Simulation summary

With HSE06+SOC, we obtain for electron transport in triclinic ordered Hf0.25Ti0.75O2 (P-1, no. 2) (remark: The electrons are so heavy that they may hop rather than move in bands, which the calculation assumes) a Seebeck coefficient at 900 K and a carrier concentration of 1e+18 cm⁻³ of -851 uV/K, a Seebeck coefficient at 900 K and a carrier concentration of 1e+19 cm⁻³ of -652 uV/K, a Seebeck coefficient at 900 K and a carrier concentration of 1e+20 cm⁻³ of -454 uV/K and a Seebeck coefficient at 900 K and a carrier concentration of 1e+21 cm⁻³ of -255 uV/K. Calculations on rhombohedral InNi8Mg3 (R3m, no. 160) with DFT (r2SCAN) yield a resistivity–mean free path product along the worst axis of 11.0 ×10⁻¹⁶ Ω m² and a degree of spin polarization of the current of 20 %. With DFT (r2SCAN), we obtain for triclinic Ti5MnSe10 (P-1, no. 2) a highest spin moment in any atom-centred sphere of 4.18 μ_B. Calculations on orthorhombic In3Rh3Nb3Li2Na (Imm2, no. 44) with hybrid DFT (HSE06) yield an average distance from Na to its 8 nearest neighbors of 2.782 Å. With DFT (r2SCAN), we obtain for 193Ir Mössbauer spectroscopy of tetragonal Ir2NiCo (I-4m2, no. 119) an average isomer shift relative to Ir metal of 0.75 mm/s. Calculations on monoclinic Al2ZnPd8 (C2/m, no. 12) with DFT (r2SCAN) yield a resistivity–mean free path product along the worst axis of 15.0 ×10⁻¹⁶ Ω m². With DFT (r2SCAN), we obtain for tetragonal GaCd2CuTe4 (I-4, no. 82) (carriers: holes, per-atom: 0.1) a r2SCAN T_c for p-type doping of 0.1 holes per atom of 0.0 K, a r2SCAN-based critical temperature for superconductivity in anisotropic theory under p-type doping of 0.1 holes per atom of 0.0 K, a r2SCAN λ_ep at a hole doping of 0.1 h⁺/atom of 0.24 and a logarithmic average phonon frequency ω_log at 0.1 holes per atom in r2SCAN of 7.4 meV. Calculations on tetragonal Pt4MgBa2Ge3 (P-4m2, no. 115) with DFT (r2SCAN) yield a Fermi-level density of states g(E_F) in the presence of SOC of 0.55 per eV per atom. With DFT-PBEsol, we obtain for Ba6Ni5Se15 (R32) a cell volume per atom of 24.3 Å³ per atom. Calculations on rhombohedral Np3HgRb2S8 (R3m, no. 160) with r²SCAN+rVV10 yield a ΔE to next VB (same spin) of 0.01 eV. Calculations on rhombohedral TaHfN3 (R-3, no. 148) with r²SCANh yield a cell volume per atom of 12.0 Å³ per atom. Calculations on Sc4PtAg3 (P4/mmm) with hybrid DFT (HSE06) yield a lowest zone-centre optic mode frequency (negative when imaginary) of 56.42 cm-1.